PET-MAD, harmonic, at constant volume, on a structure that the potential relaxed and DFT didn't run on tetragonal SrY2NiO5 (space group #127) finished: harmonic heat capacity at 298 K by a learned potential = 184.5 J/(mol K)
DFT (r2SCAN) run on orthorhombic rhodium tetrafluoride (RhF4) (space group #43) finished: isochoric heat capacity (50 K) = 18.5 J/(mol K), isochoric heat capacity (100 K) = 47.0 J/(mol K), isochoric heat capacity (200 K) = 82.0 J/(mol K), isochoric heat capacity (298 K) = 99.5 J/(mol K), isochoric heat capacity (600 K) = 117.0 J/(mol K), isochoric heat capacity (1000 K) = 122.0 J/(mol K)
DFT-PBEsol run on hexagonal HfMoB4 (space group #191) finished: entropy at 298.15 K = 89.76 J/(mol K)
DFT (r2SCAN) run on L12 Cu3Al (space group #221) finished: vibrational entropy (50 K) = 8.0 J/(mol K), vibrational entropy (100 K) = 34.8 J/(mol K), vibrational entropy (200 K) = 85.2 J/(mol K), vibrational entropy (298 K) = 120.4 J/(mol K), vibrational entropy (600 K) = 187.6 J/(mol K), vibrational entropy (1000 K) = 238.0 J/(mol K)
DFT (r2SCAN) run on Zr4C3Sb (space group P63/mmc) finished: energy above hull = 1 meV/atom, cohesive energy = 6.98 eV/atom, states at Fermi level = 0.24 per eV per atom, unenhanced Sommerfeld coefficient = 4.48 mJ/(mol K²), density = 7.01 g/cm³, formation energy with spin-orbit coupling = -0.964 eV/atom
DFT (r2SCAN) run on PdPt2Ga2 (space group R-3m) finished: energy above hull = 58 meV/atom, cohesive energy = 4.84 eV/atom, states at Fermi level = 0.20 per eV per atom, unenhanced Sommerfeld coefficient = 2.35 mJ/(mol K²), density = 14.15 g/cm³, formation energy with spin-orbit coupling = -0.580 eV/atom
DFT (r2SCAN) run on tetragonal ZrTiCu (space group #123) finished: energy above hull = 32 meV/atom, cohesive energy = 4.85 eV/atom, states at Fermi level = 0.52 per eV per atom, unenhanced Sommerfeld coefficient = 3.66 mJ/(mol K²), density = 6.51 g/cm³
DFT (r2SCAN) run on co-substituted PtGa (Ni on 1/12 Pt sites, Al on 5/12 Ga sites) finished: volume change on forming from the elements = -11.2 %, heat of formation = -0.832 eV/atom, energy above competing phases = 0.0016 eV/atom
DFT (r2SCAN) run on tetragonal CuScOS (space group #129) finished: vibrational entropy (50 K) = 12.4 J/(mol K), vibrational entropy (100 K) = 35.2 J/(mol K), vibrational entropy (200 K) = 77.2 J/(mol K), vibrational entropy (298 K) = 109.2 J/(mol K), vibrational entropy (600 K) = 173.2 J/(mol K), vibrational entropy (1000 K) = 222.8 J/(mol K)
r²SCAN+rVV10 run on Ta2PdS5 (space group Cmcm) finished: energy above hull = 60 meV/atom, cohesive energy = 5.54 eV/atom, states at Fermi level = 0.05 per eV per atom, unenhanced Sommerfeld coefficient = 0.88 mJ/(mol K²), density = 6.32 g/cm³, formation energy with spin-orbit coupling = -0.970 eV/atom
PBEsol+DMFT run on Mo4C3 (space group I4/mmm) finished: electronic heat capacity coefficient γ = 8.869 mJ/(mol K²)
PBEsol+DMFT run on hexagonal VPtGa (space group #189) finished: electronic heat capacity coefficient γ = 16.086 mJ/(mol K²)